Computed values

crystal & symmetry & method & result \\
\hline
TaNb$_{2}$Ir & Ama2 & r²SCAN & states at the Fermi level per eV per atom of its element (Ta 5d) 0.36; states at the Fermi level per eV per atom of its element (Nb 4d) 0.48; states at the Fermi level per eV per atom of its element (Ir 5d) 0.27 \\
SrCoO$_{2}$Br & Cmcm & r2SCAN+U & electron density of states mass 4.0 m_e; effective density of conduction states at 300 K 2e+20 per cm³; distance to the next conduction band of its spin 0.57 eV; hole mass 5.1 m_e; hole density of states mass 7.8 m_e; effective density of valence states at 300 K 5.4e+20 per cm³ \\